Calculations on a Se_i center in Sc2SeS2 [Immm] with r2SCAN with HSE06 band edges (remark: further charges may be stable) yield a FWHM at 300 K of the luminescence from electron capture by a centre of charge +3 of 0.36 eV.
Calculations on a Nd_i center in matlockite-type NdOCl with r2SCAN with HSE06 band edges yield a photoluminescence linewidth at 300 K for recombination of a valence-band hole with the defect in charge state +2 of 0.53 eV.
With DD-RSH-CAM, we obtain for a V_N center in Ga7BN8 [Cm] (Wyckoff position 4b at (0.08, 0.28, 0.53)) (remark: further charges may be stable) a FWHM at 300 K of the luminescence from electron capture by a centre of charge +2 of 0.61 eV.
Calculations on an O_I center in TmOI [P4/nmm] with r2SCAN+rVV10 with HSE06 band edges yield a FWHM at 300 K of the luminescence from electron capture by a centre of charge 0 of 0.72 eV.